Calculated properties

r2SCAN+rVV10 predicts that WCu4Al3 in I4/mmm has a cell volume of 208.2 Å³ and a number of atoms in the cell of 16.
PBEsol predicts that Cu2PbTe3 in Imm2 has a cell volume (12 atoms) of 347.0 Å³ and a volume per atom of 28.92 Å³.